formula	space group	theory	energy above hull [meV/atom]	cohesive energy [eV/atom]	states at Fermi level [per eV per atom]	unenhanced Sommerfeld coefficient [mJ/(mol K²)]	density [g/cm³]
ZrCrSi2	Immm	r²SCAN	37	5.20	0.38	3.64	5.51
Co4ZnGe6	I-42m	r²SCAN	52	4.00	0.23	5.9	7.73